Simulation summary

[r2SCAN+rVV10] Ba6RhTe2I3 in C2/m, No. 12: electric field gradient Vzz at Rh = -15.3 ×10²¹ V/m², electric field gradient asymmetry η at the rhodium nucleus = 0.28, electric field gradient Vzz at Te = 1.80 ×10²¹ V/m², electric field gradient asymmetry η at the tellurium nucleus = 0.88
[AM05+SOC] zinc blende SnC in F-43m, No. 216: volume per atom = 16.1 Å³/atom
[r2SCAN+rVV10] half-Heusler CePdBi: magnetic moment per atom = 0.00 Bohr magnetons per atom
[r2SCAN meta-GGA] Zr16SnSi7 in I422: volume per atom = 19.8 Å³/atom